DFT results

| Crystal | Symmetry | Method | E_surf [J m⁻²] |
|---|---|---|---|
| NdPaC₂(100) surface | I4₁/amd | r2SCAN meta-GGA | 0.9 |